Formula & Space group & Case & Method & Result \\
\hline
NbSe3 & P21/m & - & r²SCAN+rVV10 & resistivity times mean free path along worst axis 94.5 ×10⁻¹⁶ Ω m² \\
La2YMg9 & R-3m & - & DFT (r2SCAN) & field gradient Vzz (La) -6.38 ×10²¹ V/m²; field gradient's asymmetry (La) 0.00; quadrupole coupling size (La) 31.8 MHz; highest NQR line (La) 6.81 MHz \\
delafossite AgRhO2 & - & O self-interstitial (O_i), in the growth that favours it most & r²SCAN with HSE06 band edges & formation energy with Fermi level in mid gap 2.96 eV \\
AuGeAs & R3m & - & DFT (PBEsol) & elastic constant C33 293.3 GPa; elastic constant C44 10.43 GPa; Poisson's ratio (Hill average) 0.312 \\